First-principles data

PBEsol run on intermetallic AlW₄ (I4/m) finished: lowest optical phonon frequency at Γ (imaginary shown as negative) = 151.8 cm-1
PBEsol run on intermetallic W₅Mo₄ (C2/m) finished: lowest optical phonon frequency at Γ (imaginary shown as negative) = 95.59 cm-1
SevenNet-l3i5 (machine-learned potential) run on CdCo₂P₂ (cadmium cobalt phosphide) (I4/mmm) finished: lowest optical phonon frequency at Γ (imaginary shown as negative) = 83.87 cm-1
r2SCAN run on ZnCN2 (I-4m2) finished: lowest optical phonon frequency at Γ (imaginary shown as negative) = 178.0 cm-1, average ε_∞ = 3.478, long-wavelength index of refraction (isotropic average) = 1.865, extraordinary minus ordinary refractive index = 0.604
HSE06 run on B₂Mn₂Si (Cmmm), (001)-plane biaxial strain: -1.6% finished: lowest optical phonon frequency at Γ (imaginary shown as negative) = 180.9 cm-1
r2SCAN run on intermetallic Zr₃Bi₂ (R-3m), at the lattice parameters of Ti₃Bi₂ finished: lowest optical phonon frequency at Γ (imaginary shown as negative) = 61.46 cm-1
Stillinger-Weber (force field) run on CdHgSTe (Cm), +2.4% [010]/[001] shear strain finished: lowest optical phonon frequency at Γ (imaginary shown as negative) = 49.17 cm-1
PET-OMat-S (machine-learned potential) run on CuRh2Al (Fm-3m) finished: lowest optical phonon frequency at Γ (imaginary shown as negative) = 168.4 cm-1